Calculated properties

compound; symmetry; functional; result
cubic Si19C4; I-43m; r2SCAN meta-GGA; "G 71 GPa; Young's modulus of elasticity 176 GPa"
triclinic Zn2FeV3O11; P-1; r2SCAN+U; "G 40.0 GPa; Young's modulus of elasticity 109 GPa; Poisson ratio 0.36; mass per unit volume 4.14 g/cm³; hydrostatic bulk modulus 132 GPa; universal anisotropy factor AU 0.31"
cubic Fe4RhAu; F-43m; r2SCAN meta-GGA; "G 83.9 GPa; Young's modulus of elasticity 218 GPa; Poisson ratio 0.30; mass per unit volume 11 g/cm³; hydrostatic bulk modulus 181 GPa; universal anisotropy factor AU 0.54"
tetragonal GdNi2B2C; I4/mmm; r2SCAN meta-GGA; "G 79.6 GPa; Young's modulus of elasticity 210 GPa; Poisson ratio 0.32; mass per unit volume 7.84 g/cm³; hydrostatic bulk modulus 190 GPa; universal anisotropy factor AU 0.42"
Y8CSe3S3; R-3m; r2SCAN meta-GGA; "G 52.4 GPa; Young's modulus of elasticity 130 GPa; Poisson ratio 0.24; mass per unit volume 5.03 g/cm³; hydrostatic bulk modulus 81.6 GPa; universal anisotropy factor AU 0.60"
orthorhombic La3Au4Si4; Immm; r2SCAN meta-GGA; "G 55.6 GPa; Young's modulus of elasticity 142 GPa; Poisson ratio 0.27; mass per unit volume 9.20 g/cm³; hydrostatic bulk modulus 103 GPa; universal anisotropy factor AU 0.13"
tetragonal Al4CON2; I-42m; r2SCAN meta-GGA; "G 110 GPa; Young's modulus of elasticity 277 GPa; Poisson ratio 0.25; mass per unit volume 3.15 g/cm³; hydrostatic bulk modulus 187 GPa; universal anisotropy factor AU 1.4"
rhombohedral AgZnAl2; R-3m; r2SCAN meta-GGA; "G 36.3 GPa; Young's modulus of elasticity 96.5 GPa; Poisson ratio 0.33; mass per unit volume 5.91 g/cm³; hydrostatic bulk modulus 93.4 GPa; universal anisotropy factor AU 1.1"
orthorhombic BaCu2Ga5; Immm; r2SCAN meta-GGA; "G 40.0 GPa; Young's modulus of elasticity 100 GPa; Poisson ratio 0.25; mass per unit volume 6.80 g/cm³; hydrostatic bulk modulus 66.1 GPa; universal anisotropy factor AU 0.38"
tetragonal Sc4Rh5Zn; P4/mmm; r2SCAN meta-GGA; "G 70.0 GPa; Young's modulus of elasticity 183 GPa; Poisson ratio 0.31; mass per unit volume 7.97 g/cm³; hydrostatic bulk modulus 157 GPa; universal anisotropy factor AU 0.05"
tetragonal ZnSb2; P43212; r2SCAN+rVV10; "G 24.4 GPa; Young's modulus of elasticity 62.5 GPa; Poisson ratio 0.28; mass per unit volume 5.58 g/cm³; hydrostatic bulk modulus 46.9 GPa; universal anisotropy factor AU 0.31"
monoclinic PbAs2O4; P21/c; r2SCAN meta-GGA; "G 12 GPa; Young's modulus of elasticity 30 GPa"
FeMoO4; P-1; r2SCAN+U; "G 99 GPa; Young's modulus of elasticity 257 GPa"
monoclinic BiSb3; P21/m; r2SCAN meta-GGA; "G 19 GPa; Young's modulus of elasticity 47 GPa"
BaPtZn2; Cmcm; r2SCAN meta-GGA; "G 22.2 GPa; Young's modulus of elasticity 58.6 GPa; Poisson ratio 0.32; mass per unit volume 8.22 g/cm³; hydrostatic bulk modulus 53.1 GPa; universal anisotropy factor AU 0.76"
orthorhombic ordered AuIn0.5Ga0.5Te2; I222; r2SCAN meta-GGA; "G 11 GPa; Young's modulus of elasticity 27 GPa"
hexagonal Th7Te12; P-6; r2SCAN+rVV10; "G 34 GPa; Young's modulus of elasticity 89 GPa"
Ti3CBi; Cmcm; r2SCAN meta-GGA; "G 56.4 GPa; Young's modulus of elasticity 146 GPa; Poisson ratio 0.30; mass per unit volume 7.49 g/cm³; hydrostatic bulk modulus 110 GPa; universal anisotropy factor AU 2.1"
monoclinic Mg5Zn4O9; C2/m; r2SCAN meta-GGA; "G 97 GPa; Young's modulus of elasticity 247 GPa"
Ca2TiIrO6; P21/c; r2SCAN meta-GGA; G 77 GPa
YRuGe2; P21/m; r2SCAN meta-GGA; "G 39.0 GPa; Young's modulus of elasticity 105 GPa; Poisson ratio 0.35; mass per unit volume 7.22 g/cm³; hydrostatic bulk modulus 117 GPa; universal anisotropy factor AU 2.1"
CuIn3P2Te2; P-4m2; r2SCAN+rVV10; "G 27 GPa; Young's modulus of elasticity 70 GPa"
monoclinic La6GeSe5; C2/m; r2SCAN+rVV10; "G 38.8 GPa; Young's modulus of elasticity 98.6 GPa; Poisson ratio 0.27; mass per unit volume 6.29 g/cm³; hydrostatic bulk modulus 72.0 GPa; universal anisotropy factor AU 2.0"
NiPS3; R-3; r2SCAN+rVV10; "G 24.3 GPa; Young's modulus of elasticity 60.6 GPa; Poisson ratio 0.25; mass per unit volume 3.33 g/cm³; hydrostatic bulk modulus 28.4 GPa; universal anisotropy factor AU 7.9"
D019 Ti3Ga; P63/mmc; r2SCAN meta-GGA; "G 59.4 GPa; Young's modulus of elasticity 154 GPa; Poisson ratio 0.30; mass per unit volume 5.48 g/cm³; hydrostatic bulk modulus 125 GPa; universal anisotropy factor AU 0.32"
Rb2USi4O12; P-1; r2SCAN meta-GGA; "G 21.8 GPa; Young's modulus of elasticity 54.0 GPa; Poisson ratio 0.24; mass per unit volume 3.97 g/cm³; hydrostatic bulk modulus 28.3 GPa; universal anisotropy factor AU 2.5"
monoclinic LaY5Sb6; C2/m; r2SCAN+rVV10; "G 39.0 GPa; Young's modulus of elasticity 97.2 GPa; Poisson ratio 0.25; mass per unit volume 5.98 g/cm³; hydrostatic bulk modulus 63.9 GPa; universal anisotropy factor AU 1.2"
rhombohedral Pt3Ag4; R-3m; r2SCAN meta-GGA; "G 55 GPa; Young's modulus of elasticity 150 GPa"
hexagonal Ti3C2As; P63/mmc; r2SCAN meta-GGA; "G 99 GPa; Young's modulus of elasticity 256 GPa"
Hf2TiNbO; P4/mmm; r2SCAN meta-GGA; "G 72.9 GPa; Young's modulus of elasticity 190 GPa; Poisson ratio 0.31; mass per unit volume 10.4 g/cm³; hydrostatic bulk modulus 163 GPa"
orthorhombic ThSn2; Cmcm; r2SCAN meta-GGA; "G 43 GPa; Young's modulus of elasticity 108 GPa"
orthorhombic Sr3In9Ga2; Immm; r2SCAN meta-GGA; "G 16.4 GPa; Young's modulus of elasticity 43.5 GPa; Poisson ratio 0.33; mass per unit volume 6.28 g/cm³; hydrostatic bulk modulus 41.5 GPa; universal anisotropy factor AU 0.18"